Within r2SCAN, the (221) surface of L12 HfPt3 (Pm-3m) is found to have a specific surface energy of 2.23 J/m².